Simulation summary

Compound & Space group & Method & Result \\
\hline
Na2SrPbCl6 & R3 & PET-OMat-S (machine-learned potential) & unit-cell volume (hexagonal axes) 892.5 Å³; number of atoms in the cell 30 \\
CeCr2Si2C & P4/mmm & PBE & unit-cell volume 83.52 Å³; number of atoms in the cell 6 \\
SnSiO4 & Ima2 & MACE-MPA-0 (machine-learned potential) & unit-cell volume 575.7 Å³; number of formula units Z 4 \\
TiSi & Fm-3m & PBE & unit-cell volume (8 atoms) 132.2 Å³ \\
Y₂In & P6₃/mmc & r²SCAN & unit-cell volume 170.6 Å³; number of formula units Z 2; volume per atom 28.43 Å³ \\
Hg₇Se₂ & P-4m2 & r2SCAN+rVV10 & unit-cell volume (Z = 1) 239.1 Å³ \\
Hf4Ni2C & Fd-3m & r²SCAN & unit-cell volume 1776 Å³; number of formula units Z 16; volume per atom 15.86 Å³ \\
Nb₃N & P-6m2 & PBEsol & unit-cell volume 58.34 Å³; number of atoms in the cell 4 \\
K₂Mg₂BiSb & P4mm & rev-vdW-DF2 & unit-cell volume (Z = 1) 194.5 Å³; volume per atom 32.41 Å³ \\
In₂GaN₂As & P3m1 & MS-B86bl & unit-cell volume (Z = 1) 108.8 Å³ \\
RuAg₂O₅ & I4mm & r2SCAN+D3(BJ) & unit-cell volume (Z = 2) 232.9 Å³; volume per atom 14.56 Å³ \\
RbNaMgCl₄ & I4mm & optB88-vdW & unit-cell volume (Z = 2) 381.2 Å³ \\
Ga4SbAs3 & P-43m & PBEsol & unit-cell volume 193.0 Å³; number of formula units Z 1 \\
R8 Ge & R-3 & PET-MAD-S 1.6 (machine-learned potential) & unit-cell volume (hexagonal axes, 24 atoms) 502.5 Å³ \\
TaNb₆Ru₇ & C2/m & PBEsol & unit-cell volume 434.6 Å³; number of atoms in the cell 28 \\
In₂AsSeBr & Pmn2₁ & HSE06 & unit-cell volume 332.1 Å³; number of atoms in the cell 10 \\